Crystal, System, Method, Remark, Result
a-Sr20Ti20O60, "copper at an interstitial site (Cu_{i}), site-averaged", HSE, this method failed its lab check; a learned potential made the glass; only 1 of 6 sites gave a value, effective U for charge state +1 1.72 eV; effective U for charge state 0 -0.54 eV
a-Zr33.33O66.67, "titanium at an interstitial site (Ti_{i}), site-averaged", HSE, this method failed its lab check; a learned potential made the glass, effective U for charge state +3 1.05 eV; effective U for charge state +2 0.58 eV
a-Al40O60, "substitutional thallium on the aluminum site (Tl_{Al}), site-averaged", HSE, this method failed its lab check; a learned potential made the glass, effective U for charge state -1 -0.83 eV
a-Hf33.33O66.67, "substitutional manganese on the hafnium site (Mn_{Hf}), site-averaged", HSE, this method failed its lab check; a learned potential made the glass, effective U for charge state -1 1.15 eV
amorphous WO3, "interstitial Ag, mean over sites", HSE, this method failed its lab check; a learned potential made the glass; only 1 of 6 sites gave a value, effective U for charge state +2 0.37 eV
a-Si36.36N18.18O45.45, "native oxygen interstitial (O_{i}), site-averaged", HSE, this method failed its lab check in oxides; a learned potential made the glass; HSE06 spreads holes too much in silica; only 3 of 6 sites gave a value, effective U for charge state 0 2.65 eV
a-In40O60, "substitutional vanadium on the indium site, site-averaged", HSE, this method failed its lab check; a learned potential made the glass, effective U for charge state +1 0.77 eV
amorphous InGaZnO4, "Co on Ga's site, mean over sites", HSE, this method failed its lab check; a learned potential made the glass, effective U for charge state 0 1.46 eV
a-Zn20Sn20O60, "substitutional carbon on the oxygen site (C_{O}), site-averaged", HSE, this method failed its lab check; a learned potential made the glass; only 1 of 6 sites gave a value, effective U for charge state 0 0.45 eV
a-Hf16.67Si16.67O66.67, "substitutional germanium on the silicon site (Ge_{Si}), site-averaged", HSE, this method failed its lab check; a learned potential made the glass, effective U for charge state -1 -1.70 eV
a-Si40N40O20, "silver at an interstitial site (Ag_{i}), site-averaged", HSE, this method failed its lab check in oxides; a learned potential made the glass, effective U for charge state 0 0.09 eV